DFT results

PET-OMat-S (machine-learned potential) predicts that the (11-20) surface of BaSrPdAl (R3m) (4.4 Å film) has a specific surface energy of 0.45 J m-2.
r²SCAN predicts that a NiPd$_{2}$GaTe$_{2}$(0001) slab (P6$_{3}$/mmc, No. 194) (without spin polarization) has a specific surface energy of 0.09 J m-2.